Simulation summary

According to G0W0+BSE, C10H6B2F4N4 (No. 12) has an EB of the lowest-lying direct exciton of 1.479 eV, a spectral position of the lowest-energy bright exciton of 5.269 eV and a RI at 589 nm (incl. excitons) of 1.689. At the HSE06+BSE level, BaLa2SnO6 (No. 146) (+1.5% axial strain in the [0001] direction) (remark: doubtful) shows an EB of the lowest-lying direct exciton of 0.484 eV and a RI at 589 nm (incl. excitons) of 2.072. According to HSE06+BSE, NaSrHfNbO6 (P42/mmc) has an EB of the lowest-lying direct exciton of 0.634 eV and a RI at 589 nm (incl. excitons) of 2.209. At the HSE06+BSE level, double perovskite Sr2AlNbO6 shows an EB of the lowest-lying direct exciton of 0.968 eV and a RI at 589 nm (incl. excitons) of 2.124. At the HSE06+BSE level, alpha-cristobalite SiO2 (No. 92) shows an EB of the lowest-lying direct exciton of 1.236 eV and a RI at 589 nm (incl. excitons) of 1.543. Experimentally, it has a refractive index of 1.49 (cristobalite, at 589 nm, single listed index). Experimentally, SiO2 (α-quartz, P3121) has an exciton binding energy of 0.6 eV (single crystal, approximate, absorption edge minus first exciton peak). According to HSE06+BSE, ScCl2Br (C2/m) has an EB of the lowest-lying direct exciton of 1.610 eV, a spectral position of the lowest-energy bright exciton of 3.430 eV and a RI at 589 nm (incl. excitons) of 2.063. According to G0W0+BSE, C2H4N2S2 (No. 14) has an EB of the lowest-lying direct exciton of 1.335 eV and a RI at 589 nm (incl. excitons) of 2.131. According to HSE06+BSE, Sc2O3 (C2/m) (+3.6% shear strain between [001] and [010]) has an EB of the lowest-lying direct exciton of 0.578 eV, a spectral position of the lowest-energy bright exciton of 5.126 eV and a RI at 589 nm (incl. excitons) of 2.136. Measurements on unstrained Sc2O3 (cubic, Ia-3) find a refractive index of 1.9943 (at 589 nm). According to HSE06+BSE, bromoform (CHBr3) (No. 173) (pressure: 8 GPa) has an EB of the lowest-lying direct exciton of 0.714 eV and a RI at 589 nm (incl. excitons) of 2.325. At the G0W0+BSE level, Cl (No. 64) shows an EB of the lowest-lying direct exciton of 2.262 eV and a spectral position of the lowest-energy bright exciton of 4.244 eV. At the HSE06+BSE level, C4H5BrN2O (No. 2) shows an EB of the lowest-lying direct exciton of 1.605 eV, a spectral position of the lowest-energy bright exciton of 3.869 eV and a RI at 589 nm (incl. excitons) of 1.847. At the HSE06+BSE level, ZnSnF6 (Fm-3m) shows an EB of the lowest-lying direct exciton of 1.179 eV and a RI at 589 nm (incl. excitons) of 1.502.